SnRhLa (P-62m, No. 189), 119Sn Mössbauer spectrum; r2SCAN meta-GGA; isomer shift against CaSnO3 or SnO2 (Sn): 1.81 mm/s; quadrupole splitting (Sn): 0.81 mm/s; field gradient Vzz (Sn): -8.88 ×10²¹ V/m²; field gradient's asymmetry (Sn): 0.80
ScMg4S5 (I4/mmm, No. 139); r2SCAN meta-GGA; shear modulus: 55.3 GPa; Young's modulus: 136 GPa; Poisson ratio: 0.23; density: 2.84 g/cm³; hydrostatic bulk modulus: 83.8 GPa; universal anisotropy index: 0.13